Calculations on CuBi₂Br₃ in C2/m with vdW-DF-cx yield a volume of the unit cell of 727.7 Å³ and a number of formula units Z of 4.

Calculations on PtScO₄ in P1̄ with GGA-PBEsol yield a cell volume (Z = 1) of 71.87 Å³.

With r²SCAN, we obtain for ZnRh₂W in Fm3̄m a unit cell volume (Z = 4) of 228.5 Å³.

Calculations on TiHfSr₂O₆ in Amm2 with GGA-PBE yield a unit cell volume (20 atoms) of 268.4 Å³.

Calculations on GaTa₆Si in Pm3̄ with HSE yield a volume of the unit cell (Z = 1) of 135.4 Å³ and a volume per atom of 16.93 Å³.

Calculations on SnMgN₂ in R3̄m with WC yield a volume of the conventional unit cell (hexagonal axes, Z = 3) of 138.6 Å³.

Calculations on TaPb₂YO₆ in P4/mmm with WC yield a unit cell volume of 144.8 Å³ and a number of formula units Z of 1.

Calculations on Si₃CGe₂ in P3m1 with PET-OMat-S (machine-learned potential) yield a unit cell volume of 106.4 Å³ and a number of formula units Z of 1.